Computed values

Q: What does hybrid DFT (HSE06) give for RbNaPaS3 (P21/m)?
A: The calculated minimum direct band gap is 2.01 eV.

Task: estimate the CAM-B3LYP result for BaSnS2 (#14) (r2SCAN+rVV10 optimized structure).
Answer: calculated minimum direct band gap 5.13 eV
Measurements on BaSnS2 (P21/c) find a band gap of 2.4 eV (monoclinic).

Q: What does GW (G₀W₀@r²SCAN) give for Ca2NH (Fd-3m)?
A: The calculated minimum direct band gap is 2.91 eV, the spectral weight of the quasiparticle peak at the VBM is 0.73 and the QP renormalization factor Z_CBM is 0.80.

Task: estimate the hybrid DFT (HSE06) result for CaTiO3 (calcium titanate) (#74).
Answer: calculated minimum direct band gap 3.83 eV and calculated E_gap with SO coupling 3.75 eV
In the lab, CaTiO3 (Pnma) shows a band gap of 3.4 eV (ceramic, approximate). In the lab, CaTiO3 (orthorhombic perovskite, Pnma) shows a smallest direct gap of 3.5 eV (Gamma-Gamma, approximate).